{"compound": "NbCrMo", "space_group": "Imma", "method": "r²SCAN", "formation enthalpy [eV/atom]": 0.15}
{"compound": "CoPt3Ni4", "space_group": "P4/mmm", "method": "r²SCAN", "formation enthalpy [eV/atom]": -0.08}
{"compound": "SnSiCo6Ge4", "space_group": "P6/mmm", "method": "r²SCAN", "formation enthalpy [eV/atom]": -0.09}
{"compound": "Mg2Au4AlGa", "space_group": "P-6m2", "system": "2 + 2 superlattice", "method": "PET-OMAD-S (machine-learned potential)", "formation enthalpy [eV/atom]": -0.49}
{"compound": "SnMoN2", "space_group": "P2/m", "method": "r²SCAN+rVV10", "formation enthalpy [eV/atom]": -0.32}
{"compound": "Zr2Pt2GeC", "space_group": "R3m", "method": "GGA-PBEsol", "formation enthalpy [eV/atom]": -0.24}
{"compound": "ilmenite-type ZnSiO3", "space_group": "R-3", "method": "LDA", "formation enthalpy [eV/atom]": -2.55, "measured": "ZnSiO3 (phase not stated): formation enthalpy -1232 kJ/mol (298 K)"}
{"compound": "Co4Ti3Al", "space_group": "Im-3m", "method": "r²SCAN", "formation enthalpy [eV/atom]": -0.48}